Simulation summary

| Crystal | Symmetry | Theory | Result |
|---|---|---|---|
| Sn5SrBr12 | C2/m | r2SCAN+rVV10 | calculated band gap with SOC 2.16 eV |
| Zn5S4Te | P3m1 | r2SCAN | calculated energy band gap 0.7 eV |